Compound & Symmetry & Functional & Remark & Result \\
\hline
ZrNi$_{4}$Pt & #216 & r²SCAN & - & M$_{tot}$ 1.34 μB per formula unit \\
CeIrSn$_{3}$ & #107 & LDA & another spin order may be lower & magnetic moment 0.86 μB per formula unit \\
Cr$_{4}$PtGaS$_{8}$ & #216 & r²SCAN & another spin order may be lower & total magnetization per formula unit 11.20 Bohr magnetons \\
TiW2C3 & P63/mmc & PBEsol & - & total magnetic moment 0.00 μB/formula unit \\